First-principles data

At the PBEsol level, ZrTi₂NbN₄ in P4mm shows a lowest zone-center optical phonon frequency (negative if imaginary) of 148.4 cm⁻¹.
At the PBEsol level, WMoB in P3m1 shows a lowest zone-center optical phonon frequency (negative if imaginary) of 177.6 cm⁻¹, a 300 K lattice-scattering resistivity in the basal plane of 14.45 uOhm cm, a c-axis electron-phonon resistivity at 300 K of 8.819 uOhm cm, an electron-phonon mass enhancement parameter λ of 0.337 and a mean free path le of conduction electrons at 300 K of 9.144 nm.
According to PET-MAD-S 1.6 (machine-learned potential), antifluorite lithium sulfide (+1.5% biaxial strain parallel to (110)) has a lowest zone-center optical phonon frequency (negative if imaginary) of 304.2 cm⁻¹.
According to r2SCAN, ordered Hf₀.₂₅Zr₀.₇₅N in P-6m2 has a lowest zone-center optical phonon frequency (negative if imaginary) of 105.0 cm⁻¹.